First-principles data

HfTaC2 in R-3m | r2SCAN | EFG tensor eigenvalue Vzz for Hf: 2.83 ×10²¹ V/m² | ηQ(Hf): 0.00 | Hf quadrupolar coupling magnitude: 230 MHz | highest Hf NQR frequency: 49.4 MHz | EFG tensor eigenvalue Vzz for Ta: -5.03 ×10²¹ V/m² | ηQ(Ta): 0.00
monoclinic ZnCu3Y3 in C2/m, monoclinic | r2SCAN | ⟨q_Bader⟩(Y): 1.52 e | ⟨q_Bader⟩(Cu): -1.29 e | ⟨q_Bader⟩(Zn): -0.69 e
orthorhombic FeReP in Pnma, orthorhombic | r2SCAN | solar absorptance at zero transmittance: 42 % | luminous transmittance of a 10 nm thick film: 13 % | hyperbolic spectral bandwidth Δ(ħω): 0.00 eV | average interband contribution to Im(ε) in the 800–2500 nm range: 30
orthorhombic W3Ti2Ta3 in Immm, orthorhombic, -0.8% uniaxial strain along [001] | r2SCAN | longest W–X distance (X = first-shell neighbor): 2.801 Å | mean ε_trans: 0.275 %
tetragonal AlHg2AgTe4 in I-42m, tetragonal | r2SCAN+rVV10 | cv at 298 K: 0.184 J/(g K)
tetragonal SnNi2MnN in P4/mmm, tetragonal | LDA (remark: doubtful: it includes the strain energy of another functional's geometry) | alloy formation enthalpy from the Pm-3m parent compounds Mn3SnN and Ni3SnN: -110.7 meV per atom
junction between Al0.4375Ga0.5625P0.3125Sb0.6875 and MgSe grown on InP(110) | HSE06 with spin–orbit coupling | valence band step from MgSe to Al0.4375Ga0.5625P0.3125Sb0.6875: 2.381 eV | calculated bandgap of Al0.4375Ga0.5625P0.3125Sb0.6875: 1.221 eV | calculated bandgap of MgSe: 3.533 eV
Nb2RhPt in I4/mmm | r2SCAN | bulk modulus: 244 GPa